Simulation summary

compound & symmetry & functional & remark & M_tot [μB per formula unit] \\
\hline
GaO(CH4N2)(CH4PO3N2)(CH5PO3N2)2(OH)2 & P1, No. 1 & r²SCAN+rVV10 & the magnetic order is undecided & 2.00 \\
PrPdSb & F-43m, No. 216 & r2SCAN meta-GGA & 4f moments left out & 0.00 \\